{"compound": "Ca6Si3O11(OH)2", "space_group": "P-1", "method": "r2SCAN", "pressure derivative of the band gap [meV/GPa]": 70.8, "calculated volume deformation potential of the band gap a_V [eV]": -6.54, "calculated direct-gap volume deformation potential a_V [eV]": -6.54, "bulk modulus B [GPa]": 92.4}
{"compound": "Ti2Pd2InBi", "space_group": "I-42d", "method": "r2SCAN", "pressure derivative of the band gap [meV/GPa]": 5.0, "calculated volume deformation potential of the band gap a_V [eV]": -0.59, "calculated direct-gap volume deformation potential a_V [eV]": -0.59, "bulk modulus B [GPa]": 118}
{"compound": "BaAl2Se4", "space_group": "Cccm", "method": "r2SCAN+rVV10", "pressure derivative of the band gap [meV/GPa]": 0.1, "calculated volume deformation potential of the band gap a_V [eV]": 0.00, "bulk modulus B [GPa]": 32.5}
{"compound": "Cu9O20P4H2", "space_group": "P-1", "method": "r2SCAN", "pressure derivative of the band gap [meV/GPa]": 6.1, "calculated volume deformation potential of the band gap a_V [eV]": -0.61, "calculated direct-gap volume deformation potential a_V [eV]": -0.77, "volume dependence of the magnetic moment, ∂ln m/∂ln V": -0.02, "bulk modulus B [GPa]": 98.9}
{"compound": "NaH2PO4·H2O", "space_group": "Pna21", "method": "r2SCAN", "pressure derivative of the band gap [meV/GPa]": 105, "calculated volume deformation potential of the band gap a_V [eV]": -3.64, "calculated direct-gap volume deformation potential a_V [eV]": -3.74, "bulk modulus B [GPa]": 34.6}
{"compound": "In2CaF6", "space_group": "C2/c", "method": "r2SCAN", "pressure derivative of the band gap [meV/GPa]": 23.9, "calculated volume deformation potential of the band gap a_V [eV]": -1.64, "calculated direct-gap volume deformation potential a_V [eV]": -1.96, "bulk modulus B [GPa]": 68.5}
{"compound": "AuAlSe2", "space_group": "P42/m", "method": "r2SCAN+rVV10", "pressure derivative of the band gap [meV/GPa]": -185, "calculated volume deformation potential of the band gap a_V [eV]": 3.18, "calculated direct-gap volume deformation potential a_V [eV]": 1.77, "bulk modulus B [GPa]": 17.2}
{"compound": "ZrPbTl2Se4", "space_group": "C2/c", "method": "r2SCAN+rVV10", "pressure derivative of the band gap [meV/GPa]": -62.7, "calculated volume deformation potential of the band gap a_V [eV]": 2.73, "calculated direct-gap volume deformation potential a_V [eV]": 2.83, "bulk modulus B [GPa]": 43.5}
{"compound": "Sr3Ca4Sn4", "space_group": "Immm", "method": "r2SCAN", "pressure derivative of the band gap [meV/GPa]": 34.6, "calculated volume deformation potential of the band gap a_V [eV]": -1.09, "calculated direct-gap volume deformation potential a_V [eV]": -1.09, "bulk modulus B [GPa]": 31.5}
{"compound": "C3H5Cl3MnN2", "space_group": "C2/c", "method": "r2SCAN+rVV10", "pressure derivative of the band gap [meV/GPa]": -77.4, "calculated volume deformation potential of the band gap a_V [eV]": 1.38, "calculated direct-gap volume deformation potential a_V [eV]": 1.28, "volume dependence of the magnetic moment, ∂ln m/∂ln V": 0.03, "bulk modulus B [GPa]": 17.9}
{"compound": "CdHPO3", "space_group": "R-3", "method": "r2SCAN", "pressure derivative of the band gap [meV/GPa]": 33.2, "calculated volume deformation potential of the band gap a_V [eV]": -2.24, "calculated direct-gap volume deformation potential a_V [eV]": -3.58, "bulk modulus B [GPa]": 67.4}
{"compound": "Tl2P2S6", "space_group": "Immm", "method": "r2SCAN", "pressure derivative of the band gap [meV/GPa]": -63.8, "calculated volume deformation potential of the band gap a_V [eV]": 0.96, "calculated direct-gap volume deformation potential a_V [eV]": 0.92, "bulk modulus B [GPa]": 15.1}
{"compound": "La2Si2O7", "space_group": "P1", "method": "r2SCAN", "pressure derivative of the band gap [meV/GPa]": 36.2, "calculated volume deformation potential of the band gap a_V [eV]": -4.54, "calculated direct-gap volume deformation potential a_V [eV]": -4.64, "bulk modulus B [GPa]": 126}
{"compound": "Fe2SrBa3O9", "space_group": "P-3m1", "method": "r2SCAN+U", "pressure derivative of the band gap [meV/GPa]": 40.9, "calculated volume deformation potential of the band gap a_V [eV]": -3.82, "calculated direct-gap volume deformation potential a_V [eV]": -1.73, "volume dependence of the magnetic moment, ∂ln m/∂ln V": 0.49, "bulk modulus B [GPa]": 93.4}
{"compound": "VBaOF4", "space_group": "Fdd2", "method": "r2SCAN+U", "pressure derivative of the band gap [meV/GPa]": -8.7, "calculated volume deformation potential of the band gap a_V [eV]": 0.46, "calculated direct-gap volume deformation potential a_V [eV]": 0.37, "volume dependence of the magnetic moment, ∂ln m/∂ln V": 0.10, "bulk modulus B [GPa]": 52.9}
{"compound": "Hg2SiS4", "space_group": "I-42m", "method": "r2SCAN+rVV10", "pressure derivative of the band gap [meV/GPa]": 112, "calculated volume deformation potential of the band gap a_V [eV]": -4.29, "calculated direct-gap volume deformation potential a_V [eV]": -1.28, "bulk modulus B [GPa]": 38.1}
{"compound": "CuO5Se", "space_group": "P212121", "method": "r2SCAN", "pressure derivative of the band gap [meV/GPa]": -50.2, "calculated volume deformation potential of the band gap a_V [eV]": 0.76, "calculated direct-gap volume deformation potential a_V [eV]": 0.62, "volume dependence of the magnetic moment, ∂ln m/∂ln V": 0.42, "bulk modulus B [GPa]": 15.1}